BaYF5 in C2/c, (001) facet, F-terminated, with F and BaYF beneath by r2SCAN → energy of occupied surface states above the valence band maximum 0.45 eV, depth of empty surface states below the conduction band minimum 0.53 eV, tensile surface stress τ averaged over in-plane directions 1.2 N/m
Zn2Ge3O8 in P4332, (210) facet, O-terminated, with half a plane of Zn and Ge2O3 beneath by r2SCAN → energy of occupied surface states above the valence band maximum 0.78 eV, tensile surface stress τ averaged over in-plane directions -0.4 N/m
Ge3(PO4)F3 in R3, (10-10) facet, terminated by Ge (out of Ge2O), with F (out of GeF), O, half a plane of F and PO beneath and, on the other side, terminated by half a plane of F, with Ge (out of GeF), GeO (out of Ge2O) and O beneath by r2SCAN → energy of occupied surface states above the valence band maximum 0.36 eV, mean tensile surface stress averaged over in-plane directions -0.3 N/m
Ba3OS2 in P-3m1, (10-11) facet, terminated by half a plane of Ba, with S, Ba and O beneath by r2SCAN+rVV10 → energy of occupied surface states above the valence band maximum 0.24 eV, tensile surface stress τ averaged over in-plane directions 0.3 N/m
Na2S2O6·2H2O in Pnma, (011) facet, H-terminated, with O beneath by r2SCAN → energy of occupied surface states above the valence band maximum 0.22 eV, tensile surface stress τ averaged over in-plane directions 0.3 N/m
ZnCoPdO4 in Imma, (011) surface, ending in half a plane of Pd over Zn by r2SCAN → energy of occupied surface states above the valence band maximum 0.16 eV, tensile surface stress τ averaged over in-plane directions 1.6 N/m